Computed values

TM gives Hf₃RuIn₂ (space group P4/mmm, No. 123) a volume of the unit cell (Z = 1) of 118.1 Å³.

DFT (r2SCAN) gives AgPbF₈ (space group P1̄, No. 2) a unit cell volume (20 atoms) of 291.2 Å³.

DFT (LDA) predicts that Mg₃ZnS₂Se₂ (space group C2, No. 5) has a unit cell volume of 369.3 Å³ and a number of formula units Z of 2.

DFT (r2SCAN) gives Cd₂AlBiO₆ (space group R3, No. 146) a volume of the conventional unit cell (hexagonal axes) of 351.4 Å³ and a number of formula units Z of 3.

r2SCAN+D3(BJ) gives CaCuAsF (space group P4/nmm, No. 129) a unit cell volume of 128.0 Å³ and a number of formula units Z of 2.

DFT (r2SCAN) predicts that Hf2Zr2O (space group C2/m) has a unit cell volume (10 atoms) of 186.9 Å³.

Stillinger-Weber (force field) gives CdHg4Se4Te (space group I-4m2) a cell volume (20 atoms) of 582.0 Å³.

vdW-DF-cx predicts that CaGeCl4 (space group P2/c) has a unit cell volume (12 atoms) of 315.2 Å³ and a volume per atom of 26.27 Å³.

DFT (PBEsol) gives HfGeO4 (space group P-4m2) a unit cell volume (Z = 1) of 62.24 Å³ and a volume per atom of 10.37 Å³.

r2SCAN+rVV10 predicts that Ge₂TeS₆ (space group C2/c, No. 15) has a unit cell volume (Z = 4) of 833.4 Å³.

hybrid DFT (HSE06) gives HgCdSe₂ (space group I4̄2d, No. 122) a unit cell volume (16 atoms) of 468.9 Å³.

DFT (PBEsol) gives Sn₃CdSeTe₃ (space group Pmmm, No. 47) a unit-cell volume of 229.3 Å³ and a number of formula units Z of 1.

DFT (r2SCAN) gives AgTaSe₃ (space group Cmcm, No. 63) a cell volume V of 427.8 Å³ and a number of atoms in the cell of 20.

hybrid DFT (HSE06) gives LiBa₂AgBi₂ (space group P6̄m2, No. 187) a unit cell volume (Z = 1) of 200.6 Å³.

DFT (r2SCAN) predicts that Ti₂PdCu (space group I4/mmm, No. 139) has a unit cell volume of 118.3 Å³, a number of formula units Z of 2 and a volume per atom of 14.79 Å³.

DFT (LDA) gives HfTa₃C₄ (space group Pm3̄m, No. 221) a unit-cell volume (8 atoms) of 87.44 Å³.